Computed values

| formula | symmetry | method | spin polarisation P(E_F) [%] |
|---|---|---|---|
| ZrYSi | P4/nmm, no. 129 | r²SCAN | 14 |
| Pt3Pd5 | R-3m, no. 166 | r²SCAN | -22 |
| PuCu2Cs2O6 | C2/m, no. 12 | r²SCAN+U | 100 |
| Zn5Gd4Ge6 | Cmc21, no. 36 | r²SCAN | 2 |
| Ti2CeSrO6 | I-42m, no. 121 | r²SCAN+U | -91 |
| Pt5Pd4 | Immm, no. 71 | r²SCAN | -20 |
| RuCl2F5 | P-1, no. 2 | r²SCAN+rVV10 | 69 |
| La3SiN | P4/mbm, no. 127 | r²SCAN+rVV10 | 2 |
| Sr2NiPdP2 | P-6m2 | r²SCAN | -36 |
| RhNiCuO4 | Imma, no. 74 | r²SCAN+U | -98 |